Crystal, Space group, Functional, Result
tetragonal CaAgPb2 intermetallic, "P4/nmm, tetragonal", r2SCAN, volume of the unit cell 212.7 Å³; number of formula units Z 2
GeCSi2O8, C2, MACE-MPA-0 (machine-learned potential), volume of the unit cell 300.2 Å³; number of atoms in the cell 24